| compound | method | remark | harmonic specific heat at 500 K [J g⁻¹ K⁻¹] | harmonic specific heat at 600 K [J g⁻¹ K⁻¹] |
|---|---|---|---|---|
| ITZO glass (In:Zn:Sn = 64:22:14) | r²SCAN+rVV10 | a learned potential made the glass | 0.438 | 0.450 |